First-principles data

According to PET-OMAD-S (machine-learned potential), InSb (space group C2/m) has a volume of the conventional unit cell of 104.7 Å³ and a number of formula units Z of 2.

According to PBE, Zr2TiSi3O12 (space group P2) has a unit cell volume (18 atoms) of 296.6 Å³.

At the MACE-MPA-0+D3(BJ) (machine-learned potential) level, CdZnO2 (space group R3m) shows a volume of the unit cell (hexagonal axes) of 170.8 Å³, a number of atoms in the cell of 12 and a volume per atom of 14.23 Å³.

At the HSE06 level, In2O2(CO3) (space group Pnma, orthorhombic) shows a unit cell volume (32 atoms) of 395.8 Å³.

At the PET-OMAD-S (machine-learned potential) level, Mo2Re2ZnAl (space group Cm) shows a unit cell volume (12 atoms) of 174.1 Å³ and a volume per atom of 14.51 Å³.

According to r2SCAN, Fe2NiAlC (space group P4/mmm, tetragonal) (remark: doubtful) has a cell volume V (5 atoms) of 53.88 Å³.

At the MACE-MPA-0 (machine-learned potential) level, Zn3CdS4 (space group P-43m, cubic) shows a volume of the conventional unit cell (8 atoms) of 172.8 Å³.

At the r2SCAN level, RbBaRhH6 (space group F-43m, cubic) shows a cell volume V (Z = 4) of 542.5 Å³.

At the PBEsol level, Bi7As (space group R3m, rhombohedral) shows a volume of the unit cell (hexagonal axes, Z = 3) of 799.5 Å³ and a volume per atom of 33.31 Å³.

According to PBEsol, ScGaN2 (space group P4/mmm, tetragonal) has a volume of the conventional unit cell of 41.87 Å³ and a number of formula units Z of 1.

At the r2SCAN level, Rb2PbCd2S4 (space group C2/m, monoclinic) shows a unit-cell volume (Z = 2) of 515.8 Å³ and a volume per atom of 28.66 Å³.

At the HSE06 level, NbRh2Hg (space group I4/mmm, tetragonal) shows a conventional cell volume (Z = 2) of 125.9 Å³.

According to PET-OMat-S (machine-learned potential), BaCrSe3 (space group Pm-3m, cubic) (remark: not the ground state) has a volume of the unit cell of 126.9 Å³, a number of formula units Z of 1 and a volume per atom of 25.38 Å³.

At the r2SCAN+rVV10 level, fluorite-type NiSi2 shows a unit cell volume of 155.3 Å³ and a number of formula units Z of 4.

According to r2SCAN, Bi3ScO6 (space group R-3, rhombohedral) has a unit cell volume (hexagonal axes) of 1836 Å³ and a number of atoms in the cell of 120.

According to r2SCAN+SOC, La2Ti2HfZrPt4 (space group C222) has a cell volume V of 440.1 Å³ and a number of formula units Z of 2.

At the r2SCAN+U+rVV10 level, CsCoBr4 (space group I4_122, tetragonal) shows a unit cell volume (Z = 4) of 1015 Å³.

At the rMS-RPBEl level, Fe3As2 (space group P-3m1, trigonal) shows a cell volume V (5 atoms) of 65.93 Å³.

At the LDA level, K4NaLi3S2Se2 (space group Fmm2, orthorhombic) shows a volume of the conventional unit cell (48 atoms) of 1071 Å³ and a volume per atom of 22.32 Å³.

At the PET-OMat-S (machine-learned potential) level, Zn2Cd2Se3Te (space group Pm, monoclinic) shows a cell volume V of 225.8 Å³ and a number of formula units Z of 1.

According to r2SCAN+rVV10, Ag4HgGe2S7 (space group Cc, monoclinic) has a unit cell volume (Z = 4) of 1244 Å³.

At the PBE level, D022 MoNi3 (space group I4/mmm, tetragonal) shows a unit-cell volume of 95.28 Å³ and a number of formula units Z of 2.

At the HSE12 level, IrPdCoNiSi2 (space group Pmm2) shows a cell volume of 72.47 Å³, a number of atoms in the cell of 6 and a volume per atom of 12.08 Å³.

At the PET-OMAD-S (machine-learned potential) level, CsRbMg3SiAs4 (space group P2, monoclinic) shows a cell volume V (10 atoms) of 268.7 Å³ and a volume per atom of 26.87 Å³.